Simulation summary

WMo in P4/mmm
functional: EAM (force field)
volume of the unit cell: 94.75 Å³
number of formula units Z: 3

Co₇Ag in Fmm2
functional: PET-OMat-S (machine-learned potential)
volume of the unit cell (32 atoms): 374.3 Å³

Mo₆Co₈Ni₈Ge₇ in Fm3̄m
functional: DFT (PBE)
volume of the unit cell (Z = 4): 1457 Å³

Ag2ZnSnSTe3 in Cm
functional: DFT (PBEsol)
volume of the unit cell: 458.9 Å³
number of formula units Z: 2
volume per atom: 28.68 Å³

PuIClF in R3m
functional: r2SCAN+rVV10
volume of the unit cell (hexagonal axes): 314.4 Å³
number of formula units Z: 3

Zr₂TaSi₂ in P4/mbm
functional: r2SCAN meta-GGA
volume of the unit cell: 176.2 Å³
number of formula units Z: 2

W₃MoO₁₂ in Pmmm
functional: MACE-MPA-0 (machine-learned potential)
volume of the unit cell: 229.8 Å³
number of formula units Z: 1

NaLi₂As in Fm3̄m
functional: PET-OMat-S (machine-learned potential)
volume of the unit cell: 266.3 Å³
number of atoms in the cell: 16

Nb₃Se₂ in I4/mmm
functional: rev-vdW-DF2
volume of the unit cell (10 atoms): 194.7 Å³

Li4SrAs2 in R-3m
functional: DFT (PBEsol)
volume of the unit cell (hexagonal axes): 393.1 Å³
number of formula units Z: 3
volume per atom: 18.72 Å³

Hf₂Ru₆C in Fm3̄m
functional: r2SCAN+SOC
volume of the unit cell (36 atoms): 505.3 Å³
volume per atom: 14.04 Å³

Sr₂MnZrSe₅ in Cmc2₁
functional: r2SCAN+rVV10
volume of the unit cell (Z = 4): 932.0 Å³
volume per atom: 25.89 Å³

B₄N₃Sb in Amm2
functional: DFT (PBEsol)
volume of the unit cell (Z = 2): 171.1 Å³
volume per atom: 10.70 Å³

Sc₅Ag₄Cd in P4/mmm
functional: r2SCAN meta-GGA
volume of the unit cell (Z = 1): 203.6 Å³

Sr2K2NiO2Se2 in I4/mmm
functional: r2SCAN+rVV10
volume of the unit cell (Z = 2): 373.5 Å³

Ge2Bi2S5 in P-3m1
functional: optPBE-vdW
volume of the unit cell: 219.5 Å³
number of atoms in the cell: 9
volume per atom: 24.38 Å³

Au₃Ag₂ in P4/mmm
functional: DFT (PBE)
volume of the unit cell: 181.7 Å³
number of atoms in the cell: 10
volume per atom: 18.17 Å³

η2-AlCu in C2/m
functional: DFT (PBE)
volume of the unit cell (20 atoms): 282.1 Å³

ScAuLiAl in F4̄3m
functional: DFT (PBEsol)
volume of the unit cell (Z = 4): 258.0 Å³

Mg₃HgO₄ in P6̄m2
functional: DFT (PBEsol)
volume of the unit cell: 103.8 Å³
number of atoms in the cell: 8
volume per atom: 12.97 Å³

β-Mg₂P₂O₇ in C2/m
functional: optB88-vdW
volume of the unit cell: 240.7 Å³
number of atoms in the cell: 22

CuGa₂PSe₂ in I4̄m2
functional: r2SCAN meta-GGA
volume of the unit cell (12 atoms): 255.4 Å³

Mg₂CdWO₆ in R3
functional: r2SCAN meta-GGA
volume of the unit cell (hexagonal axes, 30 atoms): 340.5 Å³
volume per atom: 11.35 Å³

YScPtAu in P4mm
functional: r2SCAN meta-GGA
volume of the unit cell (Z = 1): 81.04 Å³